Computed values

tetragonal intermetallic BaZnGa₃ in I4mm by r2SCAN → distance to the convex hull 13 meV per atom, cohesive energy of the solid 2.85 eV per atom, electronic density of states at the Fermi level N(E_F) 0.39 per eV per atom, γ_band 4.55 mJ/(mol K²), calculated density 6.19 g/cm³
Ti2V2Ru in I4/mmm by r2SCAN → distance to the convex hull 0.0 meV per atom, cohesive energy of the solid 5.36 eV per atom, electronic density of states at the Fermi level N(E_F) 0.65 per eV per atom, γ_band 7.65 mJ/(mol K²), calculated density 6.70 g/cm³
tetragonal CCr₂La₂Si₂ in I4/mmm by r²SCAN+rVV10 → distance to the convex hull 71 meV per atom, cohesive energy of the solid 5.19 eV per atom, electronic density of states at the Fermi level N(E_F) 0.63 per eV per atom, γ_band 10.36 mJ/(mol K²), calculated density 5.77 g/cm³
Pd3Bi2As2 in P21/c by r2SCAN → distance to the convex hull 91 meV per atom, cohesive energy of the solid 3.46 eV per atom, electronic density of states at the Fermi level N(E_F) 0.50 per eV per atom, γ_band 8.19 mJ/(mol K²), calculated density 9.77 g/cm³, formation energy per atom including spin-orbit coupling -0.204 eV per atom
triclinic intermetallic Pd₈Cu₃Au₈ in P1̄ by r2SCAN → distance to the convex hull 32 meV per atom, cohesive energy of the solid 3.88 eV per atom, electronic density of states at the Fermi level N(E_F) 0.35 per eV per atom, γ_band 15.8 mJ/(mol K²), calculated density 14.75 g/cm³, formation energy per atom including spin-orbit coupling -0.105 eV per atom
hexagonal intermetallic Y₂Sc₆Zr in P6/mmm by r2SCAN → distance to the convex hull 91 meV per atom, cohesive energy of the solid 4.14 eV per atom, electronic density of states at the Fermi level N(E_F) 1.28 per eV per atom, γ_band 27.18 mJ/(mol K²), calculated density 3.81 g/cm³
Cu8Sn in I4/mmm by r2SCAN → distance to the convex hull 39 meV per atom, cohesive energy of the solid 3.79 eV per atom, electronic density of states at the Fermi level N(E_F) 0.29 per eV per atom, γ_band 6.03 mJ/(mol K²), calculated density 9.19 g/cm³, formation energy per atom including spin-orbit coupling 0.040 eV per atom
Ba2Au4BiSb3 in P-4m2 by r²SCAN+rVV10 → distance to the convex hull 9 meV per atom, cohesive energy of the solid 3.71 eV per atom, electronic density of states at the Fermi level N(E_F) 0.40 per eV per atom, γ_band 9.5 mJ/(mol K²), calculated density 10.12 g/cm³, formation energy per atom including spin-orbit coupling -0.644 eV per atom